Simulation summary

[r2SCAN+rVV10] Ca3Sn2O7 in Cmc21: unit cell volume (48 atoms) = 620.2 Å³
[DFT-PBEsol] Cu3Ge in #221: unit cell volume = 48.90 Å³, number of atoms in the cell = 4
[MS-B86bl] Sr3Ca3As4Sb2 in P-62m: unit cell volume (12 atoms) = 381.9 Å³, volume per atom = 31.82 Å³
[DFT-PBE] SnSi2O6 in #21: unit cell volume = 298.0 Å³, number of atoms in the cell = 18
[DFT-PBEsol] Na2GeO3 in #36: unit cell volume (24 atoms) = 332.2 Å³
[DFT-r2SCAN] CuZr2O5 in P-1: unit cell volume (Z = 10) = 907.2 Å³, volume per atom = 11.34 Å³
[DFT-r2SCAN] CuSc2Ge in #11: unit cell volume (8 atoms) = 147.4 Å³
[optPBE-vdW] Au2MgSe4 in #88: unit cell volume = 645.8 Å³, number of atoms in the cell = 28